* hexagonal LaIrGa in P63/mmc, no. 194: r²SCAN ε′(633 nm) 3.4, imaginary part of the dielectric function at 633 nm 17
* HfGeTe4 in Cmc21: Boltzmann equation in r2SCAN+rVV10 fractional contribution of intermode tunnelling to κph at T = 300 K from the phonon Boltzmann equation in r2SCAN 1.00 %, κph anisotropy ratio (max/min, 300 K, r2SCAN-BTE) 6.67, lattice thermal conductivity along the least conductive direction at 300 K (dispersion-corrected r2SCAN) 0.96 W/m-K, mean fractional phonon linewidth ⟨Γ/ω⟩ at T = 300 K from vdW-corrected r²SCAN 1.3 %, Tr(κL)/3 at 300 K from DFT (r2SCAN) and the Boltzmann transport equation 3.27 W/m-K
* orthorhombic Sc2CoZn in Cmcm, no. 63: r2SCAN with spin–orbit coupling spin magnetization 0.09 T
* rhombohedral MgSn(BO3)2 in R-3, no. 148, neutral vacancy on the O sublattice (V(O)), in the oxygen-rich limit: r²SCAN formation energy before relaxation 6.40 eV, total moment difference (final − initial) 0.0 μ_B